Simulation summary

- TmScO2Te (P21/m, monoclinic): r2SCAN meta-GGA energy difference between the first and second conduction bands 0.00 eV, mh 0.51 m_0, DOS effective mass m*_DOS (holes) 1.5 m_0, VB effective density of states at 300 K 4.6e+19 cm⁻³
- Cs2BaCeF8 (cesium barium cerium fluoride) (I-4m2, tetragonal): r2SCAN meta-GGA energy difference between the first and second conduction bands 0.00 eV, mh 11 m_0, DOS effective mass m*_DOS (holes) 16 m_0, VB effective density of states at 300 K 1.6e+21 cm⁻³, energy spacing of the two uppermost valence bands 0.00 eV
- LaBS3O12 (C2/c, monoclinic): r2SCAN meta-GGA energy difference between the first and second conduction bands 0.00 eV, DOS effective mass m*_DOS (holes) 19 m_0, VB effective density of states at 300 K 2.1e+21 cm⁻³, energy spacing of the two uppermost valence bands 0.00 eV